Calculated properties

As1 Bi3 Te3 (P2_1/m), holes in the valence band
functional: r2SCAN with spin–orbit coupling
remark: The undoped crystal's own electrons and holes change the coefficient by 10 μV/K or more up to 10²⁰ per cm³ at 300 K, up to 10²¹ at 600 K and up to 10²¹ at 900 K, and the second set's often at heavier doping and lower temperature too. Those values, of which some even have their sign reversed, hang on the overlap, and on giving electrons and holes the same relaxation time. r2SCAN can close a real gap. HSE06 gives these bands no gap
absolute Seebeck coefficient S(T = 900 K) at doping level N = 1e+18 cm⁻³: -106 μV/K
absolute Seebeck coefficient S(T = 900 K) at doping level N = 1e+19 cm⁻³: -105 μV/K
absolute Seebeck coefficient S(T = 900 K) at doping level N = 1e+20 cm⁻³: -93 μV/K
absolute Seebeck coefficient S(T = 900 K) at doping level N = 1e+21 cm⁻³: 48 μV/K

cation-ordered orthorhombic ZnTiN2, holes in the valence band
functional: r2SCAN with spin–orbit coupling
absolute Seebeck coefficient S(T = 900 K) at doping level N = 1e+18 cm⁻³: 830 μV/K
absolute Seebeck coefficient S(T = 900 K) at doping level N = 1e+19 cm⁻³: 631 μV/K
absolute Seebeck coefficient S(T = 900 K) at doping level N = 1e+20 cm⁻³: 433 μV/K
absolute Seebeck coefficient S(T = 900 K) at doping level N = 1e+21 cm⁻³: 240 μV/K